Task: estimate the PBE result for Sc5Al2As7 (C2/m).
Answer: conventional cell volume (28 atoms) 568.5 Å³

Q: What does PET-OMat-S (machine-learned potential) give for L21 Ni2MnSn?
A: The conventional cell volume is 220.7 Å³, the number of atoms in the cell is 16 and the volume per atom is 13.79 Å³.

Task: estimate the r²SCAN result for KSrHg2 (P4/mmm).
Answer: conventional cell volume 136.0 Å³, number of atoms in the cell 4 and volume per atom 33.99 Å³

Task: estimate the PBEsol result for La2PSe (P4/mmm).
Answer: conventional cell volume 107.6 Å³ and number of formula units Z 1

Task: estimate the Stillinger-Weber (force field) result for Hg3S2Te (Imm2).
Answer: conventional cell volume 331.7 Å³ and number of atoms in the cell 12